Calculated properties

crystal, symmetry, theory, result
BaS3, Aea2, r²SCAN+rVV10, average Bader volume of Ba 26.6 Å^3; average Bader volume of S 28.2 Å^3
NaH2PO4·H2O, Pna21, r2SCAN, average Bader volume of Na 8.8 Å^3; average Bader volume of H 1.7 Å^3; average Bader volume of P 2.9 Å^3; average Bader volume of O 17.9 Å^3
OsTbB4, Pbam, r2SCAN, average Bader volume of Tb 13.6 Å^3; average Bader volume of Os 15.2 Å^3; average Bader volume of B 8.2 Å^3
Cd2Rb3Cl4F3, Imm2, r²SCAN+rVV10, average Bader volume of Rb 26.9 Å^3; average Bader volume of Cd 14.8 Å^3; average Bader volume of Cl 32.3 Å^3; average Bader volume of F 16.6 Å^3
barite-type BeBaF4, -, r2SCAN, average Bader volume of Ba 22.9 Å^3; average Bader volume of Be 1.3 Å^3; average Bader volume of F 14.5 Å^3
MoBaTlF6, P-31c, r²SCAN+U, average Bader volume of Tl 30.1 Å^3; average Bader volume of Ba 26.5 Å^3; average Bader volume of Mo 13.2 Å^3; average Bader volume of F 15.4 Å^3
Zn5AgPd4, P4/mmm, r2SCAN, average Bader volume of Pd 16.7 Å^3; average Bader volume of Ag 17.7 Å^3; average Bader volume of Zn 11.6 Å^3
Cr2AuS4, Fd-3m, r2SCAN, average Bader volume of Au 23.2 Å^3; average Bader volume of Cr 9.7 Å^3; average Bader volume of S 21.5 Å^3